Computed values

We ran r²SCAN+rVV10 and r²SCAN on SiNF in Pmn2<sub>1</sub> (remark: signs depend on the cell's orientation) and found that its piezoelectric stress coefficient (e15) is 0.04 C/m², its piezoelectric stress coefficient (e24) is 0.03 C/m², its piezoelectric stress coefficient (e31) is 0.16 C/m², its piezoelectric stress coefficient (e32) is -0.10 C/m² and its piezoelectric stress coefficient (e33) is 0.25 C/m².
When BaMg<sub>3</sub>TiN<sub>4</sub> in Cm is calculated with DFT-r2SCAN (remark: signs depend on the cell's orientation), the piezoelectric stress coefficient (e11) is -0.11 C/m², the piezoelectric stress coefficient (e12) is 0.20 C/m², the piezoelectric stress coefficient (e13) is -0.16 C/m², the piezoelectric stress coefficient (e15) is -0.11 C/m², the piezoelectric stress coefficient (e24) is -0.24 C/m² and the piezoelectric stress coefficient (e26) is 0.13 C/m².
We ran r²SCAN+rVV10 and r²SCAN on Ag<sub>2</sub>In<sub>2</sub>SiSe<sub>6</sub> in Cc (remark: signs depend on the cell's orientation) and found that its piezoelectric stress coefficient (e11) is 0.04 C/m², its piezoelectric stress coefficient (e12) is -0.05 C/m², its piezoelectric stress coefficient (e13) is -0.14 C/m², its piezoelectric stress coefficient (e15) is 0.00 C/m², its piezoelectric stress coefficient (e24) is 0.11 C/m² and its piezoelectric stress coefficient (e26) is -0.12 C/m².
We ran r²SCAN+U+rVV10 and HSE06 on NH<sub>4</sub>FePO<sub>4</sub>·H<sub>2</sub>O in Pc (remark: signs depend on the cell's orientation) and found that its piezoelectric stress coefficient (e11) is 0.06 C/m², its piezoelectric stress coefficient (e12) is -0.07 C/m², its piezoelectric stress coefficient (e13) is 0.38 C/m², its piezoelectric stress coefficient (e15) is 0.06 C/m², its piezoelectric stress coefficient (e24) is -0.05 C/m² and its piezoelectric stress coefficient (e26) is 0.00 C/m².
When KIO<sub>3</sub> in R3c is calculated with DFT-r2SCAN (remark: signs depend on the cell's orientation), the piezoelectric stress coefficient (e15) is 0.41 C/m², the piezoelectric stress coefficient (e22) is 0.04 C/m², the piezoelectric stress coefficient (e31) is 0.48 C/m² and the piezoelectric stress coefficient (e33) is 1.36 C/m².
We ran r²SCAN+U and HSE06 on BiMoO<sub>4</sub> in Pnc2 (remark: signs depend on the cell's orientation) and found that its piezoelectric stress coefficient (e15) is 2.65 C/m², its piezoelectric stress coefficient (e24) is 2.75 C/m², its piezoelectric stress coefficient (e31) is 2.14 C/m², its piezoelectric stress coefficient (e32) is 2.62 C/m² and its piezoelectric stress coefficient (e33) is 3.02 C/m².
We ran r²SCAN+rVV10 and r²SCAN on chalcopyrite LiGaTe<sub>2</sub> (remark: signs depend on the cell's orientation) and found that its piezoelectric stress coefficient (e14) is 0.00 C/m² and its piezoelectric stress coefficient (e36) is 0.02 C/m².
When Ca4P2Te in I-42d is calculated with r²SCAN+rVV10 and r²SCAN (remark: signs depend on the cell's orientation), the piezoelectric stress coefficient (e14) is 0.29 C/m² and the piezoelectric stress coefficient (e36) is 0.30 C/m².
We ran r²SCAN+U and HSE06 on tetragonal CrAlSbO6 in P42nm (remark: signs depend on the cell's orientation) and found that its piezoelectric stress coefficient (e15) is 0.07 C/m², its piezoelectric stress coefficient (e31) is -0.03 C/m² and its piezoelectric stress coefficient (e33) is 0.10 C/m².